First-principles data

Formula & Symmetry & Case & Theory & Remark & Result \\
\hline
La$_{4}$Rh$_{2}$Pd$_{5}$ & P2/m, #10 & - & DFT-r2SCAN & - & bulk resistivity times mean free path along the axis where the product is largest 36.4 ×10⁻¹⁶ Ω m² \\
GaNbO$_{4}$ & C2/m, #12 & - & DFT-PBEsol & without LO-TO splitting & highest phonon wavenumber at q = 0 (without LO–TO splitting) 904 cm⁻¹ \\
Zr(PO$_{4}$)F & C2/c, #15 & positive charge carriers (holes) & HSE06 with spin–orbit coupling & The holes are so heavy that they may hop rather than move in bands, which the calculation assumes & thermopower at 900 K for a doping level of 1e+18 cm⁻³ 873 μV/K; thermopower at 900 K for a doping level of 1e+19 cm⁻³ 674 μV/K; thermopower at 900 K for a doping level of 1e+20 cm⁻³ 476 μV/K; thermopower at 900 K for a doping level of 1e+21 cm⁻³ 278 μV/K \\
CoIrPt$_{4}$Al$_{8}$ & C2/m, #12 & - & r2SCAN+rVV10 & - & density of states within about 0.4 eV of the Fermi energy 0.173 states/eV per atom \\